Formula & Symmetry & Functional & Result \\
\hline
SrCa2Ga3Ge3H3 & R3 & revPBE+D3(BJ) & volume of the conventional unit cell (hexagonal axes) 627.5 Å³; number of formula units Z 3; volume per atom 17.43 Å³ \\
Sr₂PbO₄ (strontium orthoplumbate) & Pbam & r²SCAN & unit-cell volume (Z = 2) 219.7 Å³ \\
Rb4NaLu3Ta2O12 & P21 & r2SCANh & volume of the conventional unit cell 736.6 Å³; number of formula units Z 2; volume per atom 16.74 Å³ \\
Au₂Ge₂MgSr & P-3m1 & r2SCAN+SOC & cell volume (6 atoms) 126.2 Å³; volume per atom 21.03 Å³ \\
In₃La₂N₅ & R-3m & r²SCAN & cell volume V (hexagonal axes) 444.9 Å³; number of atoms in the cell 30 \\
Bi₂S₃Sb₂Se₃ & Cm & PET-MAD-S 1.6+D3(BJ) (machine-learned potential) & unit-cell volume 527.2 Å³; number of atoms in the cell 20; volume per atom 26.36 Å³ \\
A15 Mo₃Sn & Pm-3n & r2SCAN-L & volume of the conventional unit cell 133.6 Å³; number of atoms in the cell 8; volume per atom 16.70 Å³ \\
AlGe₂P & Pmm2 & r²SCAN & volume of the unit cell (Z = 7) 607.3 Å³ \\
S₇Sn₄Te & Pm & vdW-DF3-opt1 & cell volume V 286.9 Å³; number of formula units Z 1; volume per atom 23.91 Å³ \\
PdPt2Ga6 & P-3m1 & r²SCAN & unit cell volume (9 atoms) 156.2 Å³ \\
MgO₄Y₂ & Cmce & MACE-MPA-0 (machine-learned potential) & cell volume V 354.3 Å³; number of formula units Z 4 \\
HfO₄Sn & I4₁/amd & LDA & cell volume (24 atoms) 300.4 Å³ \\